According to r²SCAN, MgHfIr2 (space group Fm-3m) has a cell volume of 254.7 Å³, a number of formula units Z of 4 and a volume per atom of 15.92 Å³.

According to r²SCAN, ZrSi₅C₆ (space group P3m1) has a unit cell volume (Z = 1) of 135.2 Å³ and a volume per atom of 11.27 Å³.

According to GGA-PBEsol, Re₂HgGa (space group P4/mmm) has a volume of the unit cell of 62.86 Å³ and a number of atoms in the cell of 4.

According to PBE+D3, trigonal SbI₃ has a cell volume (hexagonal axes, 24 atoms) of 962.6 Å³.

At the r2SCAN+rVV10 level, PbBi2S4 (space group R-3m) shows a cell volume V (hexagonal axes, 21 atoms) of 548.9 Å³.

At the r2SCAN+rVV10 level, CuThNTe (space group P4/nmm) shows a unit cell volume (Z = 2) of 159.8 Å³.

According to r2SCAN+rVV10, NbWTi2Te8 (space group Pmm2) has a conventional cell volume of 326.5 Å³, a number of formula units Z of 1 and a volume per atom of 27.21 Å³.

At the r²SCAN level, Ag₂CdGeTe₃Se (space group Cm) shows a cell volume V (Z = 2) of 491.2 Å³.

At the GGA-PBEsol level, CsYbS2 (space group R-3m) shows a unit cell volume (hexagonal axes, Z = 3) of 323.4 Å³ and a volume per atom of 26.95 Å³.

At the GGA-PBEsol level, Mg₅ScPd₃Zn₃ (space group Imm2) shows a unit cell volume (Z = 2) of 396.2 Å³.

According to r2SCAN+rVV10, Pt₂NiAg₂Cu₇ (space group Pmm2) has a volume of the conventional unit cell of 154.2 Å³, a number of atoms in the cell of 12 and a volume per atom of 12.85 Å³.

According to r2SCAN+SOC, SrMgZn₂ (space group Amm2) has a volume of the unit cell (8 atoms) of 199.5 Å³.

At the PBE0 level, Lu2HfO5 (space group Cmc21) shows a conventional cell volume of 476.8 Å³ and a number of formula units Z of 4.

According to PET-MAD-S 1.6 (machine-learned potential), WSe₃ (space group P6/mmm) has a volume of the conventional unit cell (12 atoms) of 374.3 Å³.

According to r2SCAN+rVV10, HoErB₈ (space group Cmmm) has a unit cell volume of 396.4 Å³, a number of atoms in the cell of 40 and a volume per atom of 9.910 Å³.

According to DFT-LDA, Y₃ZnAl₃Si₂ (space group P-62m) has a conventional cell volume (Z = 1) of 167.8 Å³.

According to r²SCAN, Ti₂ZnC (space group P6₃/mmc) has a conventional cell volume (Z = 2) of 109.5 Å³.

At the MACE-MPA-0+D3(BJ) (machine-learned potential) level, ZrNBr (space group Pmmn) shows a unit cell volume of 126.7 Å³, a number of atoms in the cell of 6 and a volume per atom of 21.12 Å³.

At the GGA-PBEsol level, TiMo₂Al (space group Fm-3m) shows a volume of the unit cell (Z = 4) of 241.9 Å³.

According to r2SCAN+U, CrRh3O6 (space group P21/c) has a unit cell volume (40 atoms) of 406.0 Å³.

At the r²SCAN level, MnCo₅Sb (space group P4/mmm) (remark: doubtful: it relaxed to a cell whose proportions differ from the given one's by over 8%) shows a cell volume (7 atoms) of 95.35 Å³.

At the PET-MAD-S 1.6 (machine-learned potential) level, Sc₂Al₃InTe₈ (space group C2/m) shows a volume of the unit cell of 852.8 Å³ and a number of formula units Z of 2.

According to GGA-PBEsol, Ir₂TiGa (space group Fm-3m) has a unit cell volume of 228.2 Å³ and a number of formula units Z of 4.

At the PET-OMat-S (machine-learned potential) level, AgCu2AuSn2 (space group Cmcm) shows a volume of the conventional unit cell of 449.7 Å³ and a number of formula units Z of 4.